Simulation summary

According to r²SCAN, Eu₂SiO₃Cl₂ [No. 87] has a slope of E_g versus pressure of -13.5 meV/GPa, a calculated band gap volume deformation potential of 0.85 eV, a calculated change in the smallest direct energy gap per unit volumetric strain of 0.84 eV, a logarithmic volume derivative of the magnetic moment of 0.01 and a bulk modulus of 62.9 GPa.
According to r²SCAN, ScMnRu₂C [No. 123] has a magnetization M of 0.00 μB per atom.
At the PBEsol level, InGa₃NP₂As [No. 25] ((001) biaxial strain, ε = +3%) shows a ΔE vs. the undeformed cell of 12.91 meV/atom and a mean in-plane stress (negative in compression) of 3.410 GPa.
According to HSE06, C₂H₆O₆Zn [No. 14] has a calculated minimum direct band gap of 6.57 eV and a bandgap calculated with spin–orbit coupling (SOC) of 6.53 eV.
According to r²SCAN, BaPb4S5 [Immm] has an E_f of -1.02 eV atom⁻¹.
According to r2SCAN+rVV10, a (107) slab of Cs₂AuH₂ [No. 139] has a surface energy of 0.24 J/m^2.
According to r²SCAN, Cs₂KSc₃Te₆ [No. 12] has a V/N of 35.3 Å³/atom.
According to r²SCAN, Co₃Ta₂Se₈ [No. 55] has a V/N of 21.6 Å³/atom.
At the r²SCAN level, Y₂CuGe₆ [No. 38] shows an Y 4d partial density of states at the Fermi level per eV per Y atom of 0.30, a Cu 3d partial density of states at the Fermi level per eV per Cu atom of 0.067, a Ge 4s partial density of states at the Fermi level per eV per Ge atom of 0.024 and a Ge 4p partial density of states at the Fermi level per eV per Ge atom of 0.17.
According to r²SCAN, La₄Cu₂O [No. 139] has a modulus of elasticity in shear of 22 GPa and a Young's modulus of 60 GPa.
At the MACE-MPA-0 (machine-learned potential) level, Ag₆Pd [No. 148] shows a C44 of 26.20 GPa, a ν_VRH of 0.350, a longitudinal sound speed in the polycrystalline material of 3.607 km/s, a transverse sound velocity v_t of the polycrystalline aggregate of 1.731 km/s and a Debye characteristic temperature from elastic data of 223.0 K.
According to r²SCAN, Mg₁₄ZnSn [No. 38] has a nearest-neighbour Mg–Zn distance of 3.06 Å, a nearest-neighbour Mg–Sn distance of 3.08 Å and a shortest Mg–Mg distance of 3.09 Å.